DFT results

Calculations on L10 AgPd (P4/mmm) (superlattice period 1 + 1) with PBEsol yield a bulk resistivity at room temperature of 2.2 micro-ohm cm.

Calculations on Al1 Cu1 Zn2 (Pmm2) with r²SCAN yield a bulk resistivity at room temperature of 7.4 micro-ohm cm.

Calculations on Eu1 In2 Pd1 (Cmcm) with PBEsol yield a bulk resistivity at room temperature of 20.0 micro-ohm cm.

Calculations on Mg1 Pd1 Zn2 (I4/mmm) with PBEsol yield a bulk resistivity at room temperature of 7.1 micro-ohm cm.

With PBEsol, we obtain for S1 Se1 Zr4 (P-6m2) a bulk resistivity at room temperature of 85.1 micro-ohm cm.

With r²SCAN, we obtain for C1 Ge1 Nb1 Ti1 (P63mc) a bulk resistivity at room temperature of 27.0 micro-ohm cm.

Calculations on Ti2Al (Cmcm) with r²SCAN yield a bulk resistivity at room temperature of 62.9 micro-ohm cm.

Calculations on K1 P2 Rh2 (I4/mmm) with r²SCAN yield a bulk resistivity at room temperature of 19.9 micro-ohm cm.

Calculations on TiMo2C2 (R-3m) with r²SCAN yield a bulk resistivity at room temperature of 23.6 micro-ohm cm.

With PBEsol, we obtain for Mo1 N3 Nb2 (Cm) a bulk resistivity at room temperature of 27.1 micro-ohm cm.

Calculations on WCu5 (P-62m) (on the lattice of WRu5) with r²SCAN yield a bulk resistivity at room temperature of 45.8 micro-ohm cm.

With r²SCAN, we obtain for LaCaNi4In2 (P-6m2) a bulk resistivity at room temperature of 21.7 micro-ohm cm.

With r²SCAN, we obtain for Hf4 N5 Zr1 (I4/m) a bulk resistivity at room temperature of 17.9 micro-ohm cm.

With r²SCAN, we obtain for LaScSi3 (Cmcm) a bulk resistivity at room temperature of 38.5 micro-ohm cm.

With PBEsol+SOC, we obtain for NiAs-type CuSn (P63/mmc) a bulk resistivity at room temperature of 5.6 micro-ohm cm.

With r²SCAN, we obtain for Au3 Ge4 Sr2 Zn1 (P-4m2) a bulk resistivity at room temperature of 31.0 micro-ohm cm.

With r²SCAN, we obtain for Mo1 Rh2 Zn1 (P4/mmm) a bulk resistivity at room temperature of 12.0 micro-ohm cm.

With PBEsol+SOC, we obtain for Cu2 Sn2 Sr1 (C2/m) a bulk resistivity at room temperature of 18.0 micro-ohm cm.

Calculations on Ag1 In1 Ti1 Zn1 (P4mm) with PBEsol yield a bulk resistivity at room temperature of 20.4 micro-ohm cm.

Calculations on In2 Mg5 (Ibam) with r²SCAN yield a bulk resistivity at room temperature of 15.5 micro-ohm cm.

Calculations on Ir3 Th7 (P63mc) with r²SCAN yield a bulk resistivity at room temperature of 264.0 micro-ohm cm.

Calculations on Au5 Sr1 (P6/mmm) with PBEsol+SOC yield a bulk resistivity at room temperature of 16.0 micro-ohm cm.

With PBEsol, we obtain for NbCu (P4/mmm) a bulk resistivity at room temperature of 12.9 micro-ohm cm.

Calculations on C2 In1 Si1 V4 (P-6m2) with PBEsol yield a bulk resistivity at room temperature of 26.1 micro-ohm cm.